Computed values

Compound & Symmetry & Method & Remark & Result \\
\hline
ZnAuAs & P63mc & r2SCAN & - & unit-cell volume 122.7 Å³; number of formula units Z 2; volume per atom 20.45 Å³ \\
InGaN2 & R3m & PBE & - & conventional cell volume (hexagonal axes, 12 atoms) 167.0 Å³ \\
C49 TiSi2 & Cmcm & PET-OMAD-S (machine-learned potential) & - & cell volume V 167.0 Å³; number of atoms in the cell 12 \\
AsS2 & P-3m1 & LDA & - & volume of the unit cell (Z = 1) 56.60 Å³ \\
Cd2Pb3S3Se2 & R-3m & WC & - & cell volume (hexagonal axes, 30 atoms) 727.5 Å³ \\
CsGeB3O7 & Pna21 & PBE+D3 & - & unit cell volume 669.6 Å³; number of formula units Z 4; volume per atom 13.95 Å³ \\
KTe2 & I4/mcm & r2SCAN & - & cell volume (12 atoms) 446.2 Å³ \\
Ca2OCl2 & Cmmm & PBEsol & - & volume of the conventional unit cell 201.6 Å³; number of formula units Z 2 \\
PdPtFe2 & Pmmm & EAM (force field) & - & unit cell volume (4 atoms) 52.01 Å³ \\
alpha-AlF3 & - & LDA & - & cell volume V (hexagonal axes) 246.5 Å³; number of formula units Z 6; volume per atom 10.27 Å³ \\
AgP2 & P21/c & r2SCAN & - & unit cell volume 227.4 Å³; number of atoms in the cell 12 \\
CaCo2As2 & I4/mmm & PET-OMat-S (machine-learned potential) & - & conventional cell volume 165.1 Å³; number of atoms in the cell 10 \\
SiGe & P3m1 & GFN1-xTB (tight binding) & - & cell volume V 185.3 Å³; number of atoms in the cell 8 \\
chalcopyrite AlCuS2 & - & HSEsol & - & volume of the unit cell (Z = 4) 290.4 Å³; volume per atom 18.15 Å³ \\
Pd2B & I4/mcm & r2SCAN & - & unit cell volume 140.8 Å³; number of atoms in the cell 12; volume per atom 11.74 Å³ \\
HfBrCl & P4/nmm & PET-OMat-S (machine-learned potential) & - & cell volume (Z = 2) 135.6 Å³ \\
VFeCa2O6 & P4/mmm & PBE & - & cell volume V 109.1 Å³; number of atoms in the cell 10; volume per atom 10.91 Å³ \\
SrAl4 & I4/mmm & r2SCAN & - & unit cell volume (10 atoms) 222.4 Å³ \\
bixbyite Sc2O3 & - & AM05 & - & cell volume V 940.8 Å³; number of atoms in the cell 80 \\
Ta7Ni3O20 & C2/m & r2SCAN & - & volume of the conventional unit cell 681.0 Å³; number of formula units Z 2; volume per atom 11.35 Å³ \\
Cd5Se2Te3 & Cm & PBE & - & unit-cell volume (20 atoms) 670.8 Å³; volume per atom 33.54 Å³ \\
CoPdO2 delafossite & - & r2SCAN+rVV10 & - & cell volume (hexagonal axes, 12 atoms) 121.5 Å³ \\
1T-HfS2 & P-3m1 & SevenNet-0+D3(BJ) (machine-learned potential) & - & unit cell volume 64.30 Å³; number of atoms in the cell 3 \\
full-Heusler Mn2TiSi & - & r2SCAN & doubtful & cell volume (Z = 4) 190.5 Å³ \\